Computed values

When RbOCN in Ima2 is calculated with DFT (r2SCAN), the unit cell volume is 290.6 Å³, the number of formula units Z is 4 and the volume per atom is 18.16 Å³.
We ran DFT (r2SCAN) on FrLuSe2 in R-3m and found that its unit cell volume (hexagonal axes) is 385.0 Å³, its number of formula units Z is 3 and its volume per atom is 32.08 Å³.
When Cu2ZnSnSe2S2 in Pmn21 is calculated with DFT (PBEsol), the unit cell volume (Z = 2) is 335.6 Å³.
We ran SevenNet-l3i5 (machine-learned potential) on Sr2ZrNbO6 in P4/mmm and found that its unit cell volume is 142.2 Å³, its number of atoms in the cell is 10 and its volume per atom is 14.22 Å³.
We ran DFT (r2SCAN) on Ga4Sb3P in I-42m and found that its unit cell volume is 422.6 Å³ and its number of atoms in the cell is 16.
We ran DFT (PBE) on Ti3Fe3Si2B in P-62m and found that its unit cell volume is 108.6 Å³ and its number of atoms in the cell is 9.
We ran PET-OMAD-S (machine-learned potential) on NbMo3C4 in Fmm2 and found that its unit cell volume is 333.9 Å³, its number of formula units Z is 4 and its volume per atom is 10.44 Å³.
When YAgSn in P4/nmm is calculated with DFT (r2SCAN), the unit cell volume is 144.7 Å³ and the number of atoms in the cell is 6.
When ThSb2 in P4/nmm is calculated with r²SCAN+rVV10, the unit cell volume is 177.2 Å³, the number of formula units Z is 2 and the volume per atom is 29.54 Å³.
We ran DFT (PBEsol) on TiCo in Pm-3m and found that its unit cell volume is 25.40 Å³ and its number of atoms in the cell is 2.
When Be5Hf in P6/mmm is calculated with DFT (r2SCAN), the unit cell volume is 60.70 Å³ and the number of formula units Z is 1.
We ran DFT (r2SCAN) on Ca4MgAg in P4/mmm and found that its unit cell volume (Z = 1) is 197.9 Å³ and its volume per atom is 32.98 Å³.
When Ba2FeO3 in Immm is calculated with DFT (PBEsol), the unit cell volume (12 atoms) is 197.0 Å³.
We ran DFT (PBEsol) on SnPtS4 in P-4m2 and found that its unit cell volume is 519.6 Å³ and its number of atoms in the cell is 24.
When TiSiC2 in R3m is calculated with MACE-MPA-0 (machine-learned potential), the unit cell volume (hexagonal axes) is 141.4 Å³ and the number of atoms in the cell is 12.
When Na3LiC4 in Pmm2 is calculated with DFT (PBE), the unit cell volume is 133.6 Å³, the number of atoms in the cell is 8 and the volume per atom is 16.71 Å³.
When MgCd7Se3Te5 in Cm is calculated with PET-OMAD-S (machine-learned potential), the unit cell volume is 1012 Å³, the number of formula units Z is 2 and the volume per atom is 31.63 Å³.
We ran DFT (PBE) on PtNiGe2 in Pmn2_1 and found that its unit cell volume (Z = 2) is 123.2 Å³ and its volume per atom is 15.40 Å³.
We ran PET-OMAD-S (machine-learned potential) on ScTiN in P3m1 and found that its unit cell volume is 40.98 Å³ and its number of atoms in the cell is 3.
When C12H14Cl2N2 in Pnnm is calculated with r²SCAN+rVV10, the unit cell volume (60 atoms) is 590.4 Å³.
When NbMo2Pt2Ge6 in Cm is calculated with DFT (PBEsol), the unit cell volume is 343.0 Å³ and the number of atoms in the cell is 22.
When CsH in Cmcm is calculated with r²SCAN+rVV10, the unit cell volume is 225.4 Å³, the number of formula units Z is 4 and the volume per atom is 28.18 Å³.
When LaOsAl4 in Pmma is calculated with BEEF-vdW, the unit cell volume (12 atoms) is 234.5 Å³.
When Cu3Co4Ge2 in P-3m1 is calculated with hybrid DFT (HSE06) (remark: doubtful), the unit cell volume is 116.7 Å³, the number of formula units Z is 1 and the volume per atom is 12.96 Å³.